{"formula": "BiF3", "sg": "Pnma", "xc": "r2SCAN", "volume of the unit cell (16 atoms) [Å³]": 222.4, "volume per atom [Å³]": 13.90}
{"formula": "Li₂NiV₃O₁₀", "sg": "Pm", "xc": "PBE+U", "volume of the unit cell [Å³]": 205.0, "number of atoms in the cell": 16}
{"formula": "PbCd₄Se₅", "sg": "Imm2", "xc": "HSE06", "volume of the unit cell (20 atoms) [Å³]": 619.0}
{"formula": "Ba₂CeUS₆", "sg": "P2₁/c", "xc": "r2SCAN+rVV10", "volume of the unit cell (Z = 2) [Å³]": 566.8}
{"formula": "Mg₂TcO₄", "sg": "Imm2", "xc": "PBE", "volume of the unit cell [Å³]": 310.5, "number of formula units Z": 4}
{"formula": "Mg6Ni", "sg": "P-1", "xc": "r2SCAN", "volume of the unit cell [Å³]": 274.4, "number of formula units Z": 2}
{"formula": "SrPbHgO2Cl2", "sg": "Cm", "xc": "PBEsol", "volume of the unit cell (Z = 2) [Å³]": 299.8}
{"formula": "Th3P4-type Ce₃S₄", "xc": "r2SCAN", "volume of the unit cell (Z = 4) [Å³]": 654.1}
{"formula": "WAs", "sg": "I41md", "xc": "r2SCAN+rVV10", "volume of the unit cell (Z = 4) [Å³]": 128.6}
{"formula": "SrAgAuGe₂", "sg": "I4̄m2", "xc": "PBEsol", "volume of the unit cell (Z = 2) [Å³]": 208.4}
{"formula": "AlBAs₂", "sg": "P6̄m2", "xc": "vdW-DF-C09", "volume of the unit cell [Å³]": 91.70, "number of formula units Z": 1}
{"formula": "CoPtCu₁₀", "sg": "C2/m", "xc": "MACE-MPA-0 (machine-learned potential)", "volume of the unit cell [Å³]": 295.8, "number of formula units Z": 2}
{"formula": "AlInGa₂O₆", "sg": "Cm", "xc": "HSE06+D3(BJ)", "volume of the unit cell [Å³]": 215.9, "number of formula units Z": 2, "volume per atom [Å³]": 10.80}
{"formula": "Tl₂O₂F", "sg": "C2/m", "xc": "r2SCAN+rVV10", "volume of the unit cell (Z = 4) [Å³]": 364.0, "volume per atom [Å³]": 18.20}
{"formula": "bismuth oxytelluride", "sg": "I4/mmm", "xc": "MACE-MPA-0 (machine-learned potential)", "volume of the unit cell (10 atoms) [Å³]": 205.8, "volume per atom [Å³]": 20.58}
{"formula": "Al₃PAs₂", "sg": "C2/m", "xc": "GFN1-xTB (tight binding)", "volume of the unit cell (12 atoms) [Å³]": 200.0}
{"formula": "Rb₂KPuO₅", "sg": "Immm", "xc": "r2SCAN", "volume of the unit cell [Å³]": 345.2, "number of formula units Z": 2, "volume per atom [Å³]": 19.18}
{"formula": "Al₂Ga₂PAs₂Sb", "sg": "P2", "xc": "PBEsol", "volume of the unit cell [Å³]": 188.3, "number of formula units Z": 1}
{"formula": "H₆Si₂O", "sg": "Cmc2₁", "xc": "r2SCAN+D4", "volume of the unit cell [Å³]": 515.5, "number of atoms in the cell": 36}
{"formula": "Ca₂HgNBi", "sg": "P4/mmm", "xc": "PET-OMAD-S (machine-learned potential)", "volume of the unit cell (5 atoms) [Å³]": 108.1}
{"formula": "TiRh5", "sg": "Cmmm", "xc": "HSE06", "volume of the unit cell (Z = 2) [Å³]": 164.4}
{"formula": "Rb4KH5", "sg": "R-3m", "xc": "LDA", "volume of the unit cell (hexagonal axes) [Å³]": 677.9, "number of atoms in the cell": 30}
{"formula": "Pd₂Pt₂Te", "sg": "Cmcm", "xc": "r2SCAN", "volume of the unit cell [Å³]": 374.8, "number of formula units Z": 4, "volume per atom [Å³]": 18.74}
{"formula": "Ti₆Co₁₆Si₇", "sg": "R3̄m", "xc": "r2SCAN", "volume of the unit cell (hexagonal axes, Z = 3) [Å³]": 1002}
{"formula": "RuIr₃", "sg": "Pm3̄m", "xc": "PET-OMAD-S (machine-learned potential)", "volume of the unit cell (Z = 1) [Å³]": 55.44, "volume per atom [Å³]": 13.86}
{"formula": "Na₂PtTe₂", "sg": "Immm", "xc": "r2SCAN+rVV10", "volume of the unit cell (10 atoms) [Å³]": 269.1, "volume per atom [Å³]": 26.91}
{"formula": "Ca2P2S6", "sg": "P21/c", "xc": "r2SCAN", "volume of the unit cell (Z = 2) [Å³]": 443.8}
{"formula": "Si₃GeS₄Se₄", "sg": "Imm2", "xc": "HSE06+D3(BJ)", "volume of the unit cell [Å³]": 568.6, "number of formula units Z": 2}
{"formula": "Rh₂BeSi", "sg": "Fm3̄m", "xc": "r2SCAN", "volume of the unit cell [Å³]": 184.5, "number of formula units Z": 4}
{"formula": "Ba₂Ta₂Se₂OF₂", "sg": "I4/mmm", "xc": "MACE-MPA-0 (machine-learned potential)", "volume of the unit cell [Å³]": 363.2, "number of atoms in the cell": 18}
{"formula": "LaAg2Ga2", "sg": "I4/mmm", "xc": "SevenNet-l3i5 (machine-learned potential)", "remark": "doubtful: it relaxed to a cell whose proportions differ from the given one's by over 8%", "volume of the unit cell (Z = 2) [Å³]": 216.5}
{"formula": "GaAlP2", "sg": "P2/m", "xc": "r2SCAN+D3(BJ)-ATM", "volume of the unit cell [Å³]": 164.5, "number of formula units Z": 2}